{"formula": "orthorhombic AlInSb2", "sg": "Pmn2_1", "xc": "GGA-PBEsol", "unit cell volume [Å³]": 254.3, "number of formula units Z": 2, "volume per atom [Å³]": 31.79}
{"formula": "monoclinic AlMo2Ge3", "sg": "C2", "xc": "r²SCAN", "unit cell volume [Å³]": 180.4, "number of atoms in the cell": 12}
{"formula": "monoclinic Zn2Au3AgMg2Sr2", "sg": "C2", "xc": "GGA-PBEsol", "unit cell volume (20 atoms) [Å³]": 435.6, "volume per atom [Å³]": 21.78}
{"formula": "monoclinic Cr5Fe2Li5O12", "sg": "C2", "xc": "PBE+U", "unit cell volume [Å³]": 450.7, "number of formula units Z": 2}
{"formula": "orthorhombic TaYN2O", "sg": "Pmc2_1", "xc": "HSE06", "unit cell volume (10 atoms) [Å³]": 125.3}
{"formula": "rhombohedral AgCaTeI", "sg": "R-3m", "xc": "rev-vdW-DF2", "unit cell volume (hexagonal axes, Z = 6) [Å³]": 772.8}
{"formula": "cubic SO2 (sulfur(IV) oxide)", "sg": "Fm-3m", "xc": "r2SCAN+D3(BJ)", "unit cell volume [Å³]": 114.9, "number of atoms in the cell": 12, "volume per atom [Å³]": 9.573}
{"formula": "trigonal Cd3S2Se", "sg": "P-3m1", "xc": "LDA", "unit cell volume [Å³]": 121.7, "number of formula units Z": 1, "volume per atom [Å³]": 20.29}
{"formula": "GeSnSe4", "sg": "Imma", "xc": "r²SCAN", "unit cell volume [Å³]": 606.8, "number of formula units Z": 4}
{"formula": "cubic InGe7", "sg": "P-43m", "xc": "r²SCAN", "unit cell volume (8 atoms) [Å³]": 195.4}
{"formula": "TiIr2In", "sg": "P4/mmm", "xc": "LDA", "unit cell volume [Å³]": 61.19, "number of atoms in the cell": 4, "volume per atom [Å³]": 15.30}
{"formula": "monoclinic CrMn2SbS6", "sg": "Cm", "xc": "r2SCAN+rVV10", "unit cell volume [Å³]": 397.2, "number of formula units Z": 2}